Calculated properties

hybrid DFT (HSE06) gives Li on Mg's site next to Na on Mg's site in MgO (Fm-3m) a magnetic moment (q = 0) of 2 μ_B, a magnetic moment (q = -1) of 1 μ_B and a magnetic moment (q = -2) of 0 μ_B.

DFT-PBEsol gives Nb2CrMn3 (P4/mmm, no. 123) a DOS near E_F (about ±0.4 eV) of 1.157 states/eV per atom and a maximum zone-centre phonon frequency ω_max of the modelled cell of 299.4 cm-1.